DFT results

r2SCAN meta-GGA gives Y2HfO5 (Cmcm) (absolute temperature 300 K) a cubic forces at classical thermal displacements percent of harmonic of 14, a four phonon percent of heat carrying phonons scattering of 5 and a tunnelling percent of conductivity of 3.
r2SCAN meta-GGA predicts that BaSi7P10 (P1) has an elastic constant (C45) of -6.3 GPa, an elastic constant (C46) of 6.2 GPa and an elastic constant (C56) of -7.4 GPa.
r2SCAN+rVV10 gives AgSeO3 (P-1) a volume of 16.1 Å³ per atom.
r2SCAN meta-GGA predicts that TiCo5Ga2 (I4/mmm) has a nearest neighbours (Co–Co) of 2.48 Å, a nearest neighbours (Ti–Co) of 2.48 Å and a nearest neighbours (Co–Ga) of 2.50 Å.